DFT results

1. Sn$_{3}$W(PO$_{4}$)$_{6}$ (space group #146): at 0 K, r2SCAN+rVV10 maximum clamped Pockels coefficient r^S 1.82 pm/V, largest product of refractive index cubed and clamped Pockels coefficient 9.4 pm/V, constant-strain n³r normalised by the permittivity along the field for the most favourable direction 1.23 pm/V